DFT results

At the r2SCAN level, the (100) surface of Ga16Te8Se31S (space group Cm) shows a surface formation energy of 0.24 J/m².
According to r2SCAN, the (10-10) surface of Mg2IrAl3 (space group P63/mmc) (9.1 Å thick) has a surface formation energy of 1.00 J/m².